DFT results

At the r2SCAN+rVV10 level, HeK2SiF6 (Fm-3m, no. 225) shows a net magnetic moment of 0.00 μB/formula unit.

At the r2SCAN level, TiMnNiGa (F-43m, no. 216) shows a total spin moment of 0.00 μB/formula unit.

According to r2SCAN, fluorite-type PtGa2 has a magnetic moment per formula unit of 0.00 μB.

According to r2SCAN, BaMg2MnH8 (P-3m1, no. 164) has a magnetic moment per formula unit of 0.00 μB.

According to r2SCAN, Be4TiN4 (P2/c) has a net magnetic moment of 0.00 μB/formula unit.

At the WC level, FeNiGe2 (Pmc2_1, no. 26) (remark: another spin order may be lower) shows a magnetic moment per formula unit of 0.99 μB.

At the r2SCAN level, Zr5Se4 (I4/m, no. 87) shows a magnetic moment of 0.00 μB/formula unit.

According to r2SCAN, LuYTaVO8 (I-4, no. 82) has a magnetic moment of 0.00 μB/formula unit.

At the r2SCAN level, Li4SiTeS3 (Pnma, no. 62) shows a net magnetic moment of 0.00 μB per formula unit.

According to r2SCAN+U, Fe3TeO8 (P2, no. 3) has a total magnetic moment of 4.00 μB/formula unit.

According to r2SCAN+U+rVV10, CuSi2O5 (P-1, no. 2) (remark: the magnetic order is undecided) has a net magnetic moment of 1.00 μB/formula unit.

At the r2SCAN level, SrMgZnN2 (P-3m1) shows a total spin moment of 0.00 μB/formula unit.

According to r2SCAN+U, Cr4V2O9 (P-3c1, no. 165) has a total spin moment per formula unit of 0.00 μB.

At the r2SCAN level, Ta4Cr5B8 (I4/m) (remark: the magnetic order is undecided) shows a total spin moment per formula unit of 0.00 μB.

According to r2SCAN, Ag2MnGaTe4 (P222_1, no. 17) has a net moment per formula unit of 4.0 μB.

At the r2SCAN level, TeO2F (Imm2, no. 44) shows a magnetic moment of 0.00 μB per formula unit.

At the r2SCAN+rVV10 level, AlTi4Ge2AsO16 (Cmmm, no. 65) shows a magnetic moment of 0.00 μB per formula unit.

According to r2SCAN+U+rVV10, Ti2GeO6 (P4_2/mnm, no. 136) has a total spin moment of 0.00 μB/formula unit.

At the r2SCAN+D4 level, cadmium chloride hydroxide (Cd(OH)Cl) (P6_3mc, no. 186) shows a magnetic moment of 0.00 μB per formula unit.

According to r2SCAN+U, CuMnCl3 (C2/c, no. 15) has a total magnetic moment of 0.00 μB per formula unit.

According to r2SCAN+rVV10, Ba5GeN2 (Pmmn) has a total spin moment per formula unit of 0.00 μB.

At the r2SCAN+rVV10 level, Sr2SiSe4 (P2_1/m, no. 11) shows a magnetic moment of 0.00 μB per formula unit.

According to HSE06, BeGa7Al7PbAs16 (C2, no. 5) has a net magnetic moment per f.u. of 0.00 μ_B.

At the optB88-vdW level, rutile CrO2 (P42/mnm) shows a total magnetic moment per formula unit of 2.00 μB.

According to r2SCAN, α-ThSi2-type lanthanum disilicide (I4_1/amd, no. 141) has a magnetic moment per formula unit of 0.00 μB.

At the r2SCAN0 level, CaHgO2 (R-3m) shows a net moment per formula unit of 0.00 μB.

According to r2SCAN, Ni3In2Sb (P6/mmm) has a magnetic moment per formula unit of 0.00 μB.

At the AM05 level, Heusler VNi2Sn (Fm-3m, no. 225) (remark: other calculations of this phase find no net moment) shows a net magnetic moment of 0.60 μB/formula unit.

At the PBEsol level, Cr3Mn3Zn2C2 (P-4m2, no. 115) (remark: another spin order may be lower) shows a magnetic moment per formula unit of 10.86 μB.

According to r2SCAN, CaSiB (P6_3/mmc, no. 194) has a total magnetic moment of 0.00 μB per formula unit.

At the AM05 level, cubic lanthanum orthoferrite (Pm-3m, no. 221) (remark: another spin order may be lower) shows a magnetic moment of 3.17 μB per formula unit.

At the r2SCAN+rVV10 level, CsLu2CuTeSe3 (P3m1, no. 156) shows a magnetic moment of 0.00 μB/formula unit.